CePdP (space group P6₃/mmc, #194)
functional: r2SCAN meta-GGA
density: 7.51 g/cm³

AgGe2Te4 (space group P-42m)
functional: r2SCAN+rVV10
remark: elastically unstable
density: 5.74 g/cm³